First-principles data

| Formula | Symmetry | Functional | Remark | Result |
|---|---|---|---|---|
| InCu4Mn | P63mc | r2SCAN | - | conventional cell volume (Z = 2) 164.6 Å³; volume per atom 13.72 Å³ |
| MoNb4Sb2Te2 | C2/m | r²SCAN+rVV10 | - | unit cell volume (18 atoms) 383.9 Å³ |
| Fe4MnCaO8 | R3m | r²SCAN+U | - | volume of the conventional unit cell (hexagonal axes, Z = 3) 489.3 Å³ |
| Al3Cu2Rh | P4/mmm | MACE-MPA-0 (machine-learned potential) | - | volume of the unit cell (6 atoms) 79.27 Å³ |
| Tl2TeBr6 | P4/mnc | PBE+D3 | D3 may have made this false | volume of the unit cell 620.8 Å³; number of atoms in the cell 18 |
| NiZrSi2 | Pmn21 | PBEsol | - | unit-cell volume (Z = 2) 112.5 Å³ |
| Hf2S | P63/mmc | r²SCAN+rVV10 | - | conventional cell volume (6 atoms) 115.1 Å³; volume per atom 19.19 Å³ |
| Cu2InAlSe2S2 | P1 | r2SCAN | - | volume of the unit cell 170.6 Å³; number of atoms in the cell 8 |
| Cu4NbIn | F-43m | r2SCAN | - | volume of the unit cell (Z = 4) 337.7 Å³; volume per atom 14.07 Å³ |
| Zn3B2O6 | Pnnm | r²SCAN+rVV10 | - | cell volume 206.8 Å³; number of atoms in the cell 22 |
| LaAlO3 | P3m1 | r²SCAN+rVV10 | - | unit cell volume 66.19 Å³; number of atoms in the cell 5 |
| Al4Ga2Sb3As3 | Pmm2 | PBEsol | - | unit-cell volume 309.8 Å³; number of formula units Z 1; volume per atom 25.82 Å³ |